DFT results

Al<sub>2</sub>As<sub>3</sub>F<sub>15</sub> in P31m
functional: r²SCAN
unit cell volume: 352.8 Å³
number of formula units Z: 1

Ta-Ni compound TaNi in Cmcm
functional: TM
conventional cell volume: 113.4 Å³
number of atoms in the cell: 8